Calculated properties

Calculations on interstitial fluorine impurity at the interface between Ti(0001) and 4H-SiC(0001) (3.05×10¹⁴ per cm²) with hybrid DFT (HSE06) (remark: a lone dopant may differ; an idealized interface; the same calculation in r2SCAN failed its lab check on Si and Ge) yield an n-SBH shift relative to the undoped interface of 0.00 eV.
With hybrid DFT (HSE06), we obtain for fluorine on an interstitial interface site of a NiGe(212) film on Ge(001) (1.55×10¹⁴ per cm²) (remark: another sort of site lies lower; a coarse k-mesh; an idealized interface; the same calculation in r2SCAN failed its lab check) an n-SBH shift relative to the undoped interface of 0.03 eV.